Simulation summary

With PET-OMat-S+D3(BJ) (machine-learned potential), we obtain for AsO8ScVY in I-4m2 a volume of the unit cell (Z = 2) of 303.7 Å³ and a volume per atom of 12.66 Å³.

With DFT-PBEsol, we obtain for CoCuPt2 in Pmmm a volume of the unit cell of 52.49 Å³ and a number of atoms in the cell of 4.

With MS-PBEl, we obtain for GeRu4Si in P4/mmm a volume of the unit cell of 90.02 Å³ and a number of formula units Z of 1.

With MACE-MPA-0 (machine-learned potential), we obtain for MgVGaO4 in Imma a volume of the unit cell of 301.2 Å³ and a number of atoms in the cell of 28.

With r2SCAN+rVV10, we obtain for NbP2Se6 in P1 a volume of the unit cell of 231.0 Å³ and a number of formula units Z of 1.

With AM05, we obtain for AsGa3InP3 in Amm2 a volume of the unit cell (16 atoms) of 359.2 Å³ and a volume per atom of 22.45 Å³.

Calculations on CoNpSi2 in Cmcm with DFT-r2SCAN yield a volume of the unit cell of 260.5 Å³ and a number of formula units Z of 4.

Calculations on Co2PtSi6 in P-3m1 with PET-OMat-S (machine-learned potential) yield a volume of the unit cell (9 atoms) of 125.3 Å³.

With PET-OMAD-S (machine-learned potential), we obtain for Al3As2Sb in I-4m2 a volume of the unit cell (Z = 2) of 298.3 Å³.

With SevenNet-l3i5 (machine-learned potential), we obtain for 4H-SiC in P63mc a volume of the unit cell (8 atoms) of 83.94 Å³ and a volume per atom of 10.49 Å³.

With DFT-PBEsol, we obtain for chalcopyrite CuInSe2 a volume of the unit cell of 386.1 Å³ and a number of atoms in the cell of 16.

With DFT (LDA), we obtain for GeSe in I4/mmm a volume of the unit cell of 83.30 Å³ and a number of formula units Z of 2.